Si2N2O(110) covered by tetragonal HfO2(001) was studied in r²SCAN+rVV10, where its work of separation equals 2.82 J/m^2, its d_min (film–substrate) equals 1.66 Å and its potential step due to the interface dipole equals -0.15 eV. Within r²SCAN+rVV10, WC(10-11) covered by Zn(0001) is found to have a work of separation of 2.69 J/m^2, a d_min (film–substrate) of 2.17 Å and a contact potential difference (CPD) of 0.02 eV. Within r²SCAN+rVV10, CuInSe2(110) covered by cubic CuI(110) is found to have a work of separation of 0.73 J/m^2, a closest approach of atoms across the junction of 2.33 Å and an interface dipole barrier of -0.15 eV. F-43m ZnTe(100) on C2/m Ga2O3(100) was studied in r²SCAN+rVV10, where its work of separation equals 0.562 J/m^2, its d_min (film–substrate) equals 2.07 Å and its potential step due to the interface dipole equals 0.620 eV. Within r²SCAN+rVV10, FePt(001) covered by Nd(0001) is found to have a work of separation of 3.92 J/m^2, a d_min (film–substrate) of 2.72 Å and a contact potential difference (CPD) of -1.86 eV. the Mg(0001)–Mo2C(110) interface was studied in r²SCAN+rVV10, where its work of separation equals 2.85 J/m^2, its work of adhesion (capped at twice the metal surface energy) equals 1.33 J/m^2, its angle of contact equals 0 degrees and its interfacial distance equals 1.70 Å. Within r²SCAN+rVV10, InSb(110) covered by SrO(100) is found to have a work of separation of 0.416 J/m^2, a d_min (film–substrate) of 2.18 Å and a potential step due to the interface dipole of -2.02 eV. the Cu(111)–MgTiO3(0001) interface was studied in r²SCAN+rVV10 (remark: this method failed a lab check: a work of adhesion's change between two substrates), where its work of separation equals 0.83 J/m^2, its work of adhesion (capped at twice the metal surface energy) equals 0.83 J/m^2 and its angle of contact equals 124 degrees. Within r²SCAN+rVV10, Pcca BiGaO3(001) on P-4m2 InGaP2(112) [zincblende (110)] is found to have a work of separation of 1.05 J/m^2, a d_min (film–substrate) of 1.92 Å and a potential step due to the interface dipole of -0.460 eV. Within r²SCAN+rVV10, Fm-3m AgBr(100) on Fm-3m BaO(100), fit 2 is found to have a work of separation of 0.686 J/m^2, a d_min (film–substrate) of 2.08 Å and a potential step due to the interface dipole of 1.88 eV. Within r²SCAN+rVV10, the K(110)–B-terminated ReB2(0001) interface is found to have a work of separation of 1.44 J/m^2, a work of adhesion (capped at twice the metal surface energy) of 0.26 J/m^2, an angle of contact of 0 degrees and an interfacial distance of 2.55 Å. Within r²SCAN+rVV10, Mo(110) on B-ended Mo2B(001) (CuAl2 structure) is found to have a work of separation of 5.28 J/m^2, a work of adhesion (capped at twice the metal surface energy) of 5.28 J/m^2, an angle of contact of 55 degrees and an interfacial distance of 1.51 Å. the Ag(001)–Ni2B(112) interface was studied in r²SCAN+rVV10, where its work of separation equals 2.58 J/m^2, its work of adhesion (capped at twice the metal surface energy) equals 2.58 J/m^2, its angle of contact equals 6 degrees and its interfacial distance equals 1.63 Å. Y2O3(110) covered by Al(100) was studied in r²SCAN+rVV10 (remark: this method failed a lab check: work of separation), where its work of separation equals 1.23 J/m^2. Within r²SCAN+rVV10, V3Ge(100) covered by Ir(111), fit 3 is found to have a work of separation of 5.52 J/m^2, a d_min (film–substrate) of 2.47 Å and a contact potential difference (CPD) of 1.31 eV. Within r²SCAN+rVV10, HfS3(001) covered by ZrS3(001) is found to have a work of separation of 0.346 J/m^2, a d_min (film–substrate) of 3.61 Å and a potential step due to the interface dipole of 0.00788 eV. SrSe(100) covered by Ca4As2O(001) was studied in r²SCAN+rVV10, where its work of separation equals 1.20 J/m^2, its d_min (film–substrate) equals 2.86 Å and its potential step due to the interface dipole equals -0.07 eV. Within r²SCAN+rVV10, LiF(100) covered by Li3TaO4(001) is found to have a work of separation of 0.384 J/m^2, a d_min (film–substrate) of 2.07 Å and a potential step due to the interface dipole of 0.736 eV. Within r²SCAN+rVV10, Pnma CaSnO3(100) on Fm-3m PbSe(110) is found to have a work of separation of 0.76 J/m^2, a d_min (film–substrate) of 2.30 Å and a potential step due to the interface dipole of 0.55 eV. trigonal La2O3(0001) covered by BaMg2P2(0001) was studied in r²SCAN+rVV10, where its work of separation equals 1.07 J/m^2, its d_min (film–substrate) equals 2.00 Å and its potential step due to the interface dipole equals 0.56 eV. CaTe(100) covered by Rb3AuO(110) was studied in r²SCAN+rVV10, where its work of separation equals 0.22 J/m^2, its d_min (film–substrate) equals 3.51 Å and its potential step due to the interface dipole equals -1.30 eV. Within r²SCAN+rVV10, FeGa3(001) covered by VN(100) (remark: this method failed a lab check: work of separation) is found to have a work of separation of 1.00 J/m^2. Within r²SCAN+rVV10, Bi2MoO6(110) covered by RuO2(101) (remark: this method failed a lab check: work of separation) is found to have a work of separation of 0.96 J/m^2. Within r²SCAN+rVV10, Fd-3m Si(100) on Fm-3m BaO(100) is found to have a work of separation of 2.22 J/m^2, a d_min (film–substrate) of 1.75 Å and a potential step due to the interface dipole of 4.06 eV.